DFT results

| formula | symmetry | functional | result |
|---|---|---|---|
| FeVSbO6 | P42nm | r2SCAN | unit cell volume (18 atoms) 191.0 Å³ |
| TiZr₅C₆ | C2/m | PBEsol | unit cell volume (Z = 2) 294.9 Å³ |